Computed values

Stillinger-Weber (force field) gives Cd3Zn2Se3STe [Cm] a unit cell volume of 522.2 Å³ and a number of formula units Z of 2.
PET-OMat-S+D3(BJ) (machine-learned potential) predicts that Ba2SrCaTe4 [I4/mmm] has a unit cell volume of 618.8 Å³, a number of formula units Z of 2 and a volume per atom of 38.68 Å³.
r²SCAN predicts that HfRh4Zn2Sn [P4/mmm] has a unit cell volume of 120.0 Å³ and a number of atoms in the cell of 8.
PBEsol gives copper germanium telluride [Imm2] a unit cell volume of 314.2 Å³, a number of atoms in the cell of 12 and a volume per atom of 26.18 Å³.
r2SCAN+rVV10 gives BiSb3 [Pmm2] a unit cell volume (Z = 1) of 127.6 Å³.
r²SCAN gives Ca6Mg5Ga [Immm] a unit cell volume of 716.4 Å³ and a number of atoms in the cell of 24.
r²SCAN predicts that Hf6Pd7Al16 [Fm-3m] has a unit cell volume of 1866 Å³ and a number of atoms in the cell of 116.
r²SCAN gives La3GaN [Imma] a unit cell volume (Z = 4) of 519.6 Å³.